DFT results

With r2SCAN, we obtain for EuPdSi [P213] a magnetisation of 1.22 T and a spin polarisation at Fermi level of 61 %.
Calculations on Hf2CoNi [Fm-3m] with r2SCAN yield a magnetisation of 0.073 T and a spin polarisation at Fermi level of 6 %.
With r2SCAN, we obtain for intermetallic Co3Al [Fm-3m, cubic] a magnetisation of 1.26 T and a spin polarisation at Fermi level of -58 %.
Calculations on intermetallic Fe2Co3Zn [Cmmm, orthorhombic] with r2SCAN yield a magnetisation of 1.81 T and a spin polarisation at Fermi level of -29 %.
With r2SCAN, we obtain for the bismuth magnesium niobium oxide Bi6MgNb3O18 [P1, triclinic] a magnetisation of 0.030 T.
With r2SCAN, we obtain for Hf2Co2Pt [P4/mbm] a magnetisation of 0.22 T and a spin polarisation at Fermi level of 8 %.
With r2SCAN, we obtain for intermetallic Mo2NiPd6 [Fmmm, orthorhombic] a magnetisation of 0.11 T and a spin polarisation at Fermi level of -21 %.
With r2SCAN, we obtain for the chromium titanium sulfide Cr2TiS4 [C2/m, monoclinic] a magnetisation of 0.75 T and a spin polarisation at Fermi level of 16 %.
Calculations on intermetallic FeNi [P4/nmm, tetragonal] with r2SCAN yield a magnetisation of 1.79 T and a spin polarisation at Fermi level of -66 %. When FeNi (Fm-3m) is measured, the saturation magnetisation is 1.6 T (nominal composition, typical value).
Calculations on Ba4SbSe2 [I41/amd] with r²SCAN+rVV10 yield a magnetisation of 0.038 T and a spin polarisation at Fermi level of 62 %.
Calculations on intermetallic TiV2Mn3 [P4/mmm, tetragonal] with r2SCAN yield a magnetisation of 0.18 T and a spin polarisation at Fermi level of -24 %.
Calculations on intermetallic Hf3Zr2Ga3 [P6_3/mcm, hexagonal] with r2SCAN yield a magnetisation of 0.082 T and a spin polarisation at Fermi level of -3 %.
Calculations on intermetallic NiPdAg [P4/nmm, tetragonal] with r2SCAN yield a magnetisation of 0.27 T and a spin polarisation at Fermi level of -44 %.
Calculations on Sr5Ca2 [C2/m] with r2SCAN yield a magnetisation of 0.036 T and a spin polarisation at Fermi level of -18 %.
With r2SCAN, we obtain for the lithium cerium protactinium sulfide Li3Ce2PaS6 [C2/m, monoclinic] a magnetisation of 0.17 T and a spin polarisation at Fermi level of 83 %.
With r2SCAN, we obtain for Pa4PSe2S [P2/m, monoclinic] a magnetisation of 0.13 T and a spin polarisation at Fermi level of 44 %.